DFT results

V8Mo3 [C2/m] by r²SCAN => shear modulus of elasticity 42.1 GPa, modulus of elasticity 118 GPa, Poisson ratio 0.41, D_calc 7.58 g/cc, bulk modulus −V(∂P/∂V) 213 GPa, universal anisotropy index A^U 3.4
Ag2Ga [P-62m, hexagonal] by r²SCAN => shear modulus of elasticity 27.7 GPa, modulus of elasticity 76.0 GPa, Poisson ratio 0.37, D_calc 9.42 g/cc, bulk modulus −V(∂P/∂V) 97.4 GPa, universal anisotropy index A^U 0.38
In8As2Se9 [P3, trigonal] by r2SCAN+rVV10 => shear modulus of elasticity 13 GPa, modulus of elasticity 32 GPa
ZrV6Ga6 [Immm, orthorhombic] by r²SCAN => shear modulus of elasticity 67.6 GPa, modulus of elasticity 169 GPa, Poisson ratio 0.25, D_calc 6.68 g/cc, bulk modulus −V(∂P/∂V) 114 GPa, universal anisotropy index A^U 0.29
Ti2NbIr [Ama2, orthorhombic] by r²SCAN => shear modulus of elasticity 73.1 GPa, modulus of elasticity 195 GPa, Poisson ratio 0.34, D_calc 9.84 g/cc, bulk modulus −V(∂P/∂V) 197 GPa, universal anisotropy index A^U 0.42
cubic Na3SbSe4 [I-43m] by r²SCAN => shear modulus of elasticity 5 GPa, modulus of elasticity 14 GPa
Co2Ni2Ir [C2/m, monoclinic] by r²SCAN => shear modulus of elasticity 97.6 GPa, modulus of elasticity 258 GPa, Poisson ratio 0.32, D_calc 12.3 g/cc, bulk modulus −V(∂P/∂V) 239 GPa, universal anisotropy index A^U 1.3
SrHfWO6 [P-31c] by r²SCAN => shear modulus of elasticity 45.4 GPa, modulus of elasticity 118 GPa, Poisson ratio 0.30, D_calc 6.93 g/cc, bulk modulus −V(∂P/∂V) 85.7 GPa, universal anisotropy index A^U 1.4
C7H8N6O2S [P-1, triclinic] by r2SCAN+rVV10 => shear modulus of elasticity 7.3 GPa, modulus of elasticity 19.1 GPa, Poisson ratio 0.31, D_calc 1.69 g/cc, bulk modulus −V(∂P/∂V) 13.8 GPa, universal anisotropy index A^U 4.9
Ni2AlP [P21/c, monoclinic] by r²SCAN => shear modulus of elasticity 76.7 GPa, modulus of elasticity 199 GPa, Poisson ratio 0.30, D_calc 5.97 g/cc, bulk modulus −V(∂P/∂V) 162 GPa, universal anisotropy index A^U 1.2
Ti3Ni2Au3 [P-62m, hexagonal] by r²SCAN => shear modulus of elasticity 61.3 GPa, modulus of elasticity 164 GPa, Poisson ratio 0.34, D_calc 11.6 g/cc, bulk modulus −V(∂P/∂V) 164 GPa, universal anisotropy index A^U 0.12
YRh6As4 [P-6m2] by r²SCAN => shear modulus of elasticity 59.9 GPa, modulus of elasticity 163 GPa, Poisson ratio 0.36, D_calc 9.77 g/cc, bulk modulus −V(∂P/∂V) 194 GPa, universal anisotropy index A^U 0.36
CuSe6F2 [P-1, triclinic] by r2SCAN+rVV10 => shear modulus of elasticity 10.0 GPa, modulus of elasticity 26.2 GPa, Poisson ratio 0.30, D_calc 4.81 g/cc, bulk modulus −V(∂P/∂V) 17.9 GPa, universal anisotropy index A^U 4.1
Sc3VO [P4/mmm, tetragonal] by r²SCAN => shear modulus of elasticity 58.2 GPa, modulus of elasticity 145 GPa, Poisson ratio 0.25, D_calc 3.81 g/cc, bulk modulus −V(∂P/∂V) 94.2 GPa, universal anisotropy index A^U 0.27
SmTiN2 [Pmmn] by r²SCAN => shear modulus of elasticity 105 GPa, modulus of elasticity 266 GPa
Sr2Fe2As2N [C2/m] by r²SCAN => shear modulus of elasticity 38.8 GPa, modulus of elasticity 96.6 GPa, Poisson ratio 0.25, D_calc 5.40 g/cc, bulk modulus −V(∂P/∂V) 62.6 GPa, universal anisotropy index A^U 0.54
VAu [C2/m, monoclinic] by r²SCAN => shear modulus of elasticity 41.0 GPa, modulus of elasticity 112 GPa, Poisson ratio 0.36, D_calc 13 g/cc, bulk modulus −V(∂P/∂V) 133 GPa, universal anisotropy index A^U 0.82
Rb2NaScSb2 [Ibam, orthorhombic] by r2SCAN+rVV10 => shear modulus of elasticity 10.7 GPa, modulus of elasticity 27.5 GPa, Poisson ratio 0.29, D_calc 3.68 g/cc, bulk modulus −V(∂P/∂V) 21.6 GPa, universal anisotropy index A^U 0.93
Ni2RhZn3 [Cmmm, orthorhombic] by r²SCAN => shear modulus of elasticity 73.3 GPa, modulus of elasticity 193 GPa, Poisson ratio 0.32, D_calc 9.47 g/cc, bulk modulus −V(∂P/∂V) 178 GPa, universal anisotropy index A^U 1.9
Ba3In2Sn4 [C2/m, monoclinic] by r²SCAN => shear modulus of elasticity 20.6 GPa, modulus of elasticity 51.7 GPa, Poisson ratio 0.26, D_calc 5.96 g/cc, bulk modulus −V(∂P/∂V) 34.5 GPa, universal anisotropy index A^U 1.0
Ba3Bi2O8 [R-3m, rhombohedral] by r2SCAN+rVV10 => shear modulus of elasticity 24 GPa, modulus of elasticity 64 GPa
MgPt2Si [Cmcm, orthorhombic] by r²SCAN => shear modulus of elasticity 59.5 GPa, modulus of elasticity 159 GPa, Poisson ratio 0.33, D_calc 11.9 g/cc, bulk modulus −V(∂P/∂V) 151 GPa, universal anisotropy index A^U 1.1
NbPS [Immm, orthorhombic] by r²SCAN => shear modulus of elasticity 84 GPa, modulus of elasticity 212 GPa
NaTl2RhF6 [Fm-3m] by r²SCAN => shear modulus of elasticity 22.9 GPa, modulus of elasticity 59.9 GPa, Poisson ratio 0.31, D_calc 7.06 g/cc, bulk modulus −V(∂P/∂V) 52.3 GPa, universal anisotropy index A^U 0.40 [experiment: density 7 g/cm³ (elpasolite, powder)]